DFT results

We ran r²SCAN+rVV10 on HfIrSiTe6 in #166 and found that its net magnetic moment is 0.00 μB/formula unit.